Simulation summary

hexagonal TiIrSi (space group P-62m)
functional: PBEsol
volume of the conventional unit cell (Z = 3): 128.2 Å³

TaRu3 (space group Pm-3m)
functional: PET-OMat-S (machine-learned potential)
unit cell volume: 59.16 Å³
number of formula units Z: 1
volume per atom: 14.79 Å³

trigonal TaWMo2S8 (space group P3m1)
functional: r2SCAN+D3(BJ)
volume of the conventional unit cell: 219.3 Å³
number of formula units Z: 1

rhombohedral LaCoNi2 (space group R3m)
functional: r2SCAN
unit cell volume (hexagonal axes): 211.0 Å³
number of atoms in the cell: 12
volume per atom: 17.58 Å³

orthorhombic Sc11Cu4In9 (space group Cmmm)
functional: r2SCAN
unit cell volume: 983.0 Å³
number of atoms in the cell: 48
volume per atom: 20.48 Å³

trigonal Cs2AgIrCl6 (space group P-3m1)
functional: PET-OMAD-S (machine-learned potential)
volume of the conventional unit cell (Z = 1): 290.4 Å³
volume per atom: 29.04 Å³

Sc2O3 (space group R-3c)
functional: r2SCAN
unit cell volume (hexagonal axes, 30 atoms): 350.1 Å³

cubic In2AuBi (space group F-43m)
functional: PET-MAD-S 1.6 (machine-learned potential)
unit cell volume (16 atoms): 404.0 Å³
volume per atom: 25.25 Å³

tetragonal Fe2Co4GaSi (space group P4/mmm)
functional: r2SCAN
cell volume (8 atoms): 89.12 Å³

CuZr2 (space group I4/mmm)
functional: LDA
unit-cell volume (6 atoms): 108.6 Å³

cubic Ta3AlC (space group Pm-3m)
functional: PBEsol
unit-cell volume (Z = 1): 76.95 Å³
volume per atom: 15.39 Å³

rhombohedral NaSbSeTe (space group R3m)
functional: MACE-MPA-0 (machine-learned potential)
volume of the conventional unit cell (hexagonal axes): 354.7 Å³
number of formula units Z: 3
volume per atom: 29.56 Å³

monoclinic CsHg2ScCl6 (space group Cm)
functional: r2SCAN+rVV10
cell volume (Z = 2): 545.0 Å³
volume per atom: 27.25 Å³

GeSn2N4 (space group P21/m)
functional: PBEsol
cell volume (Z = 2): 212.3 Å³

monoclinic hafnium oxide
functional: PBE
cell volume: 140.0 Å³
number of formula units Z: 4
volume per atom: 11.67 Å³

triclinic C18H12O6Si (space group P-1)
functional: r2SCAN+rVV10
cell volume V: 754.8 Å³
number of formula units Z: 2